Calculated properties

r2SCAN run on SrFe2C2 (space group I4/mmm) finished: energy above hull = 142 meV/atom, cohesive energy = 5.22 eV/atom, states at Fermi level = 0.22 per eV per atom, unenhanced Sommerfeld coefficient = 2.60 mJ/(mol K²), density = 5.71 g/cm³
r2SCAN run on CaYAu2 (space group #123) finished: energy above hull = 37 meV/atom, cohesive energy = 4.13 eV/atom, states at Fermi level = 0.63 per eV per atom, unenhanced Sommerfeld coefficient = 5.92 mJ/(mol K²), density = 9.42 g/cm³, formation energy with spin-orbit coupling = -0.889 eV/atom
r2SCAN+rVV10 run on Ba3AsI2 (space group C2/m) finished: energy above hull = 0.0 meV/atom, cohesive energy = 3.83 eV/atom, states at Fermi level = 0.40 per eV per atom, unenhanced Sommerfeld coefficient = 5.58 mJ/(mol K²), density = 5.01 g/cm³, formation energy with spin-orbit coupling = -1.710 eV/atom
r2SCAN run on BaSrPt4Sn2 (space group #187) finished: energy above hull = 101 meV/atom, cohesive energy = 4.93 eV/atom, states at Fermi level = 0.44 per eV per atom, unenhanced Sommerfeld coefficient = 8.40 mJ/(mol K²), density = 10.35 g/cm³, formation energy with spin-orbit coupling = -0.757 eV/atom
r2SCAN run on BaCaAg4 (space group P6/mmm) finished: energy above hull = 0.0 meV/atom, cohesive energy = 2.89 eV/atom, states at Fermi level = 0.30 per eV per atom, unenhanced Sommerfeld coefficient = 4.32 mJ/(mol K²), density = 6.38 g/cm³
PBEsol+DMFT run on Nb2FeZn (space group Cmmm) finished: electronic heat capacity coefficient γ = 14.072 mJ/(mol K²)
r2SCAN run on V5Zn2C3 (space group #166) finished: energy above hull = 16 meV/atom, cohesive energy = 5.39 eV/atom, states at Fermi level = 0.48 per eV per atom, unenhanced Sommerfeld coefficient = 11.4 mJ/(mol K²), density = 6.21 g/cm³
r2SCAN run on Ru3Ge7 (space group Im-3m) finished: energy above hull = 88 meV/atom, cohesive energy = 4.76 eV/atom, states at Fermi level = 0.42 per eV per atom, unenhanced Sommerfeld coefficient = 9.8 mJ/(mol K²), density = 8.25 g/cm³